Simulation summary

1. face-centered cubic platinum(111)/orthorhombic tetraindium triselenide (010) stack: r2SCAN+rVV10 with HSE06 band edges (remark: this method failed a lab check: a barrier's change between two metals on one substrate) Schottky barrier to the conduction band 0.182 eV, Schottky barrier to the valence band 0.441 eV
2. monoclinic Ga3AlN4 [Pm, #6]: r²SCAN lattice vibrational free energy at 50 K 83 meV atom⁻¹, lattice vibrational free energy at 100 K 83 meV atom⁻¹, lattice vibrational free energy at 200 K 77 meV atom⁻¹, lattice vibrational free energy at 298 K 65 meV atom⁻¹, lattice vibrational free energy at 600 K -4 meV atom⁻¹, lattice vibrational free energy at 1000 K -148 meV atom⁻¹
3. monoclinic Ca2HfGeO6 [P21/c, #14], start: r²SCAN: G₀W₀@r2SCAN minimum direct band gap E_g (G0W0 on r2SCAN) 7.18 eV, r2SCAN-based G0W0 direct–fundamental gap difference 0.10 eV
4. triclinic C13H15Cl2NO3Ru [P-1, #2]: r2SCAN + spin-orbit coupling r2SCAN+SOC band gap 2.82 eV
5. orthorhombic Er211 (BaEr2CuO5) [Pnma, #62]: revPBE+D3 formation enthalpy -2.7 eV per atom
6. monoclinic Ca5(BO3)3F [Cm, #8]: r²SCAN elastic constant C46 5.8 GPa
7. MgHfNi2Bi2 [Fdd2], neutral Hf interstitial, 24-atom cell, from the pure elements: TM (remark: doubtful: it includes the strain energy of another functional's geometry) defect formation enthalpy ΔH_f 2.3 eV
8. B2 plutonium arsenide: r²SCAN unscreened Drude plasma frequency ħω_p 1.84 eV, α_s (opaque sample) 53 %, visible light transmission (VLT) through a 10 nm film 32 %, mean interband ε″ (800–2500 nm) 21
9. monoclinic InGa3PNAs2 [Pm, #6], 2 + 2 superlattice: r²SCAN mean atomic volume 20 Å3/atom
10. orthorhombic HfSn2S4 [Pbam, #55], (210) slab: r2SCAN+rVV10 surface energy γ 0.2 J m-2
11. orthorhombic BaIn3Sn [Imm2, #44]: r²SCAN N(E_F) including spin-orbit coupling 0.25 per eV per atom
12. rhombohedral RbNa2Au3Bi2 [R-3m, #166], V_Na^0, 32-atom cell: PBEsol+D3(BJ) computed energy gap between occupied and unoccupied states 0.000 eV